DFT results

gray tin (tin), pressure: 4 GPa | AM05 | mean density of states in a window of roughly ±0.2 eV centred on E$_F$: 0.034 states/eV per atom
molybdenum monoboride (I4$_1$/amd, No. 141), (110) slab, slab thickness = 6.6 Å | PBEsol | specific surface energy: 3.00 J/m2